DFT results

- Ta2Nb5Al [#139]: DFT-r2SCAN states at the Fermi level 1.18 per eV per atom